Computed values

compound, space group, functional, calculated insulating-spin bandgap [eV]
CoNi₄O₈, C2/m, r²SCAN+U, 1.35
Co₂FeScSb₂, Pmn2₁, DFT (r2SCAN), 0.85